First-principles data

At the derived from Berry phases for the Born charges (r2SCAN) level, the copper tungsten molybdenum oxide CuWMoO7 (P-1) shows a largest principal Born effective charge of Mo of 9.12 e.